{"compound": "Sr3Ti2ZrO9", "space_group": "P-3m1", "method": "HSE06", "unit-cell volume [Å³]": 188.3, "number of formula units Z": 1, "volume per atom [Å³]": 12.56}
{"compound": "C8H18N2Se4", "space_group": "C2/m", "method": "SevenNet-0+D3(BJ) (machine-learned potential)", "remark": "doubtful: it relaxed to a cell whose proportions differ from the given one's by over 8%", "cell volume V [Å³]": 694.6, "number of formula units Z": 2}
{"compound": "L10 NiFe", "space_group": "P4/mmm", "method": "PBEsol", "conventional cell volume [Å³]": 21.54, "number of formula units Z": 1, "volume per atom [Å³]": 10.77}
{"compound": "YP2", "space_group": "P6/mmm", "method": "PW91", "unit cell volume [Å³]": 56.85, "number of atoms in the cell": 3}
{"compound": "half-Heusler hafnium nickel stannide", "method": "r2SCAN", "unit cell volume (12 atoms) [Å³]": 223.5}
{"compound": "BeHg3TeS3", "space_group": "Amm2", "method": "PET-OMat-S (machine-learned potential)", "conventional cell volume (16 atoms) [Å³]": 410.7}
{"compound": "K6NiBi5", "space_group": "Pmmn", "method": "PBE", "unit cell volume (24 atoms) [Å³]": 992.4, "volume per atom [Å³]": 41.35}
{"compound": "AlB7As8", "space_group": "Pmm2", "method": "rev-vdW-DF2", "unit-cell volume [Å³]": 308.2, "number of formula units Z": 1}
{"compound": "Rb26Si6O25", "space_group": "P-3", "method": "r2SCAN", "unit cell volume [Å³]": 1227, "number of formula units Z": 1}
{"compound": "In2GaP3", "space_group": "P3m1", "method": "PBE+D3(BJ)", "unit cell volume (6 atoms) [Å³]": 143.9, "volume per atom [Å³]": 23.98}
{"compound": "Rb2NaCu2Cl6", "space_group": "C2/m", "method": "r²SCAN+U+rVV10", "unit cell volume (Z = 2) [Å³]": 591.1}
{"compound": "KAl2GeAs", "space_group": "P3m1", "method": "r²SCAN+rVV10", "unit cell volume [Å³]": 120.2, "number of atoms in the cell": 5, "volume per atom [Å³]": 24.04}